DFT results

[DFT-r2SCAN] Ni8Zr7Ti (I4/mmm): volume of the conventional unit cell = 514.5 Å³, number of formula units Z = 2
[DFT-r2SCAN] La2Pd2O5 (P42/m): volume of the unit cell = 253.3 Å³, number of atoms in the cell = 18
[SevenNet-l3i5 (machine-learned potential)] IrPb (Cmcm): cell volume (8 atoms) = 173.7 Å³
[DFT-r2SCAN] UPSe (P4/nmm): cell volume = 130.6 Å³, number of atoms in the cell = 6, volume per atom = 21.77 Å³